Within r2SCAN+rVV10, ordered Cd0.5Zn0.5Se (No. 156) is found to have a nearest neighbours (Zn–Se) of 2.44 Å and a nearest neighbours (Cd–Se) of 2.60 Å.
Within DFT-r2SCAN, CdLiCsP2O7 (No. 26) is found to have a nearest neighbours (P–O) of 1.51 Å, a nearest neighbours (Li–O) of 1.91 Å, a nearest neighbours (Cd–O) of 2.20 Å and a nearest neighbours (Cs–O) of 3.13 Å.
Within DFT-r2SCAN, AgCa2O3 (No. 12) is found to have a nearest neighbours (Ag–O) of 2.17 Å and a nearest neighbours (Ca–O) of 2.28 Å.
full-Heusler HfCo2Si was studied in DFT-r2SCAN, where its nearest neighbours (Co–Hf) equals 2.56 Å and its nearest neighbours (Co–Si) equals 2.56 Å.
Within DFT-r2SCAN, Zn4LaGe3 (No. 123) is found to have a nearest neighbours (Ge–Ge) of 2.45 Å, a nearest neighbours (Zn–Ge) of 2.56 Å and a nearest neighbours (La–Zn) of 3.34 Å.
NiBa2P3 (No. 14) was studied in DFT-r2SCAN, where its nearest neighbours (P–P) equals 2.17 Å, its nearest neighbours (Ni–P) equals 2.18 Å and its nearest neighbours (Ba–P) equals 3.23 Å.
Na2BrO6Cl (No. 4) was studied in DFT-r2SCAN, where its nearest neighbours (Cl–O) equals 1.49 Å, its nearest neighbours (Br–O) equals 1.66 Å and its nearest neighbours (Na–O) equals 2.35 Å.
Within r2SCAN+U+rVV10, NaCu2TeCl8 (P-1) is found to have a nearest neighbours (Cu–Cl) of 2.23 Å, a nearest neighbours (Te–Cl) of 2.51 Å and a nearest neighbours (Na–Cl) of 2.72 Å.